Calculated properties

[r2SCAN] Pd2TiIn (space group P4/mmm) (remark: metallic, and in good metals electrons carry most of the heat): electronic contribution to the thermal conductivity (WF law, PBEsol, 300 K) = 17 W/(m K), Pugh's ratio B/G = 3.35, longitudinal sound velocity v_L = 4.61 km/s, transverse sound velocity = 2.13 km/s, average elastic wave velocity v_m = 2.40 km/s, Debye characteristic temperature = 279 K, glass limit of κ_lat = 0.76 W/(m K)
[r²SCAN+U] ScAlCr2O6 (space group R3): vibrational Helmholtz free energy at 50 K = 79 meV atom⁻¹, vibrational Helmholtz free energy at 100 K = 79 meV atom⁻¹, vibrational Helmholtz free energy at 200 K = 74 meV atom⁻¹, vibrational Helmholtz free energy at 298 K = 64 meV atom⁻¹, vibrational Helmholtz free energy at 600 K = -2 meV atom⁻¹, vibrational Helmholtz free energy at 1000 K = -144 meV atom⁻¹
[r2SCAN] YAl3N4 (space group Cm): pressure shift rate of the highest-frequency vibrational mode = 4.5 cm-1/GPa, Grüneisen parameter γ_i of the highest-wavenumber mode = 1.01, lowest Grüneisen parameter among modes from 50 cm-1 upward = -0.9, bulk modulus = 168 GPa
[PBEsol] SrLaFeTiBN3 (space group P4/nmm): ΔE_f = -1.16 eV atom⁻¹
[r²SCAN+rVV10] Cr2Mn3 (107) surface (space group I4/mmm): surface energy per unit area = 2.28 J/m^2
[PBEsol] Be2Ge2PBiAs2 (space group C2): maximum zone-centre vibrational frequency of the computational cell = 589.0 1/cm, mixing energy relative to Be2Ge2PAs3 and Be2Ge2PBi3 in the C2 structure = 19.28 meV atom⁻¹
[r²SCAN shifted to the HSE06 gap + SOC] AgBi5Nb4O18 (space group Cm): direct-transition absorption onset at α = 1 × 10⁴ cm⁻¹ = 3.75 eV, calculated absorption onset energy minus bandgap = 0.37 eV, direct-transition absorption onset at α = 10 × 10⁴ cm⁻¹ = 4.51 eV, linear absorption coefficient (direct transitions, 589 nm) = 0.00 per μm, maximum theoretical PV efficiency for a 0.5-micrometer-thick absorber (direct absorption only) = 0.5 %
[r²SCAN+rVV10 shifted to the HSE06 gap] SrY2Se4 (space group Cmcm): long-wavelength refractive index = 2.48, ion-clamped dielectric constant = 6.15, optical constant n at 589 nm = 2.68, double refraction at long wavelengths = 0.029, optical birefringence at 589 nm = 0.064, direct-transition absorption onset at α = 1 × 10⁴ cm⁻¹ = 2.45 eV
[r2SCAN] ZnTe (space group F-43m), Te vacancy neighboring Cl on the Te site (VTe–ClTe) (remark: the host may rearrange around Cl_Te–v_Te(+1); the host may rearrange around Cl_Te–v_Te(-1)): transition level (-1/+1) above E_v = 1.07 eV
[r2SCAN] Cr2RhPt (space group I-4m2): calculated band gap = 0.00 eV
[r2SCAN] SrSnO3 (space group Cmcm) (remark: without LO-TO splitting): highest-frequency Γ mode without LO–TO splitting = 679 1/cm
[r2SCAN] Mg2B2N (space group R-3m): ΔE_f = -0.32 eV atom⁻¹
[r²SCAN+rVV10] C10H14N3O8P (space group P-1): VB1–VB2 splitting = 0.02 eV
[the study of doping limits (r²SCAN+rVV10, against HSE06's band edges)] CuHgInTe3 (space group C2221): p-type doping limit above the VBM = -0.05 eV, E_CBM − E_pin for n-type doping = 0.20 eV
[MACE-MPA-0 (machine-learned potential)] Ti2CrMo3 (space group R-3m): transverse acoustic velocity v_T in polycrystalline form = 2.890 km/s, Debye temperature (elastic) = 384.7 K
[r²SCAN+rVV10] Ag3F4 (0001) surface (space group R-3m): surface energy per unit area = 0.36 J/m^2
[HSE06] Si2N2O (space group Cmc21), O on N's site next to a vacancy of Si (remark: O_N–v_Si can rearrange into a lower defect; a lower state of v_Si(+1) may be missing; v_Si can rearrange into a lower defect): binding energy of the complex for Fermi level at the valence band maximum (positive = bound) = 0.51 eV
[LDA] KBaHgAs (space group F-43m): calculated band gap = 0.65 eV
[r²SCAN+rVV10] KTaCl6 (space group C2/c): average QTAIM atomic volume of K = 22.5 Å^3, average QTAIM atomic volume of Ta = 10.7 Å^3, average QTAIM atomic volume of Cl = 29.1 Å^3
[v2-sregTM] CoCu2Al2 (space group I4/mmm): net magnetization = 0.33 μB per atom
[HSE12s] Ir2CoNiGe8 (space group I4/mmm): density of states N(E) averaged over approximately E_F ± 0.4 eV = 0.235 states/eV per atom, maximum zone-centre vibrational frequency of the computational cell = 251.7 1/cm
[r²SCAN+rVV10] C6H3Cl3 (space group C2/c): m_e* = 3.35 m₀
[PBEsol+D3(BJ)] H5NBr2 (space group Imm2), in the H5NCl2 lattice (remark: without LO-TO splitting): highest-frequency Γ mode without LO–TO splitting = 3108 1/cm
[r2SCAN] BaZn2(BO3)2 (space group P212121): Ba 5p orbital occupancy per atom = 5.9, DOS-weighted average of E − E_VBM over occupied Ba 5p states = -10.61 eV, Zn 3d orbital occupancy per atom = 9.9, DOS-weighted average of E − E_VBM over occupied Zn 3d states = -4.28 eV, B 2p orbital occupancy per atom = 1.1, DOS-weighted average of E − E_VBM over occupied B 2p states = -4.44 eV
[r²SCAN+rVV10] F-43m CdSe(111)A on P63/mmc WSe2(0001): interfacial work of separation = 0.328 J/m^2, shortest distance across the interface = 3.32 angstrom, interfacial dipole energy = 0.285 eV
[r2SCAN] Nb2V4W3 (space group P-3m1): DOS(E_F) = 1.16 per eV per atom
[PBE0+SOC] BiGaF6 (space group R-3), -0.5% (11-20) biaxial strain (remark: doubtful: the k-points may have missed a band edge, or a crossing of bands): calculated band gap = 6.33 eV
[optB88-vdW] ZrMoSi (001) surface (space group Pnma), 12.3 Å thick film: calculated band gap = 0.00 eV
[r2SCAN] Cu3Ni4ZrO12 (space group Im-3): ΔE_f = -1.29 eV atom⁻¹
[r2SCAN] MgPd4Sn5 (space group C2/m): ΔE_f = -0.41 eV atom⁻¹
[r2SCAN] YRuSn2 (space group Cmcm), Sn-119 Moessbauer spectrometry: tin isomer shift referenced to SnO2 or CaSnO3 = 1.68 mm/s, Mössbauer quadrupole splitting of tin = -1.29 mm/s, electric field gradient (EFG) V_zz at tin nuclei = 15.4 ×10²¹ V/m², electric field gradient asymmetry η at the tin nucleus = 0.27
[r2SCAN] Rb2LiAuH4 (space group Fddd): m_e* = 0.43 m₀